{"compound": "Ru1 Y3", "space_group": "Pnma, #62", "method": "DFT (r2SCAN)", "interband contribution to ε2 at 3 eV": 15, "interband contribution to ε2 at 5 eV": 4.5}
{"compound": "Mn1 Pt1 Zr2", "space_group": "P4/mmm, #123", "method": "DFT (r2SCAN)", "interband contribution to ε2 at 0.5 eV": 73, "interband contribution to ε2 at 0.75 eV": 64, "interband contribution to ε2 at 1 eV": 46, "interband contribution to ε2 at 1.25 eV": 32, "interband contribution to ε2 at 1.5 eV": 31, "interband contribution to ε2 at 2 eV": 16}
{"compound": "Hf5 Nb1 Si4", "space_group": "P4/m, #83", "method": "DFT (r2SCAN)", "interband contribution to ε2 at 3 eV": 14, "interband contribution to ε2 at 5 eV": 11}
{"compound": "MgIn2Ge", "space_group": "P4/mmm", "method": "DFT (r2SCAN)", "interband contribution to ε2 at 3 eV": 9.3, "interband contribution to ε2 at 5 eV": 2.0}
{"compound": "SrCaSn2As2", "space_group": "P4mm", "method": "r2SCAN+rVV10", "interband contribution to ε2 at 0.5 eV": 3.3, "interband contribution to ε2 at 0.75 eV": 2.5, "interband contribution to ε2 at 1 eV": 3.9, "interband contribution to ε2 at 1.25 eV": 11, "interband contribution to ε2 at 1.5 eV": 7.7, "interband contribution to ε2 at 2 eV": 9.4}
{"compound": "Gd1 In1 Zn1", "space_group": "P6₃/mmc, #194", "method": "DFT (r2SCAN)", "interband contribution to ε2 at 0.5 eV": 22, "interband contribution to ε2 at 0.75 eV": 16, "interband contribution to ε2 at 1 eV": 18, "interband contribution to ε2 at 1.25 eV": 25, "interband contribution to ε2 at 1.5 eV": 22, "interband contribution to ε2 at 2 eV": 18}
{"compound": "Sr2Cu6GaAl", "space_group": "R-3m", "method": "DFT (r2SCAN)", "interband contribution to ε2 at 0.5 eV": 99, "interband contribution to ε2 at 0.75 eV": 58, "interband contribution to ε2 at 1 eV": 37, "interband contribution to ε2 at 1.25 eV": 29, "interband contribution to ε2 at 1.5 eV": 25, "interband contribution to ε2 at 2 eV": 12}
{"compound": "B6 Ba2 Ni9", "space_group": "R3̄c, #167", "method": "DFT (r2SCAN)", "interband contribution to ε2 at 0.5 eV": 32, "interband contribution to ε2 at 0.75 eV": 29, "interband contribution to ε2 at 1 eV": 28, "interband contribution to ε2 at 1.25 eV": 25, "interband contribution to ε2 at 1.5 eV": 24, "interband contribution to ε2 at 2 eV": 17}
{"compound": "Laves phase CsBi2", "space_group": "Fd-3m", "method": "r2SCAN+rVV10", "interband contribution to ε2 at 0.5 eV": 121, "interband contribution to ε2 at 0.75 eV": 42, "interband contribution to ε2 at 1 eV": 15, "interband contribution to ε2 at 1.25 eV": 6.6, "interband contribution to ε2 at 1.5 eV": 4.0, "interband contribution to ε2 at 2 eV": 2.4}
{"compound": "C2 Ca1 Ir1 Ru1", "space_group": "I4̄m2, #119", "method": "DFT (r2SCAN)", "interband contribution to ε2 at 3 eV": 8.8, "interband contribution to ε2 at 5 eV": 6.6}
{"compound": "Ge3 Rh6 Si1 Sr1", "space_group": "P6̄m2, #187", "method": "DFT (r2SCAN)", "interband contribution to ε2 at 3 eV": 13, "interband contribution to ε2 at 5 eV": 7.9}
{"compound": "Y5Cu2Sb", "space_group": "I4/mcm", "method": "DFT (r2SCAN)", "interband contribution to ε2 at 3 eV": 7.2, "interband contribution to ε2 at 5 eV": 6.7}
{"compound": "Pt3CuZn4", "space_group": "I4/mmm", "method": "DFT (r2SCAN)", "interband contribution to ε2 at 3 eV": 8.4, "interband contribution to ε2 at 5 eV": 7.4}
{"compound": "Al2 O9 Sr4 Tl1", "space_group": "I4/mmm, #139", "method": "DFT (r2SCAN)", "interband contribution to ε2 at 3 eV": 1.0, "interband contribution to ε2 at 5 eV": 0.57}
{"compound": "ordered Sr₂Ga₀.₅Al₀.₅", "space_group": "P4/mmm, #123", "method": "DFT (r2SCAN)", "interband contribution to ε2 at 3 eV": 4.5, "interband contribution to ε2 at 5 eV": 3.1}
{"compound": "Ga1 Hf1 Pd2", "space_group": "P6₃/mmc, #194", "method": "DFT (r2SCAN)", "interband contribution to ε2 at 0.5 eV": 24, "interband contribution to ε2 at 0.75 eV": 25, "interband contribution to ε2 at 1 eV": 27, "interband contribution to ε2 at 1.25 eV": 16, "interband contribution to ε2 at 1.5 eV": 11, "interband contribution to ε2 at 2 eV": 5.7}